DFT results

Compound	Symmetry	Method	Shear modulus G [GPa]	E [GPa]	Poisson ratio	Mass per unit volume [g/cm3]	Bulk modulus −V(∂P/∂V) [GPa]	Universal anisotropy index (5G_V/G_R + K_V/K_R − 6)
RuB4	Pmmn	r²SCAN	207	498	0.20	5.94	278	0.70